Calculated properties

PET-OMat-S+D3(BJ) (machine-learned potential) gives a freestanding sheet of Cu₂WS₂Se₂ (space group P2, No. 3) (2 layers) a cleavage energy E_cl of 0.5 J m⁻².